Calculated properties

body-centered cubic Au; GGA-PBEsol; unit cell volume: 34.07 Å³; number of atoms in the cell: 2